Simulation summary

When BaSr3PBr5 (Imm2) is calculated with r2SCAN meta-GGA, the CBM effective mass is 0.51 m0.
When a random alloy of Ca3Ge0.095Sn0.905O (Pm-3m) is calculated with r2SCAN meta-GGA, the cell volume per atom is 22 Å³ per atom.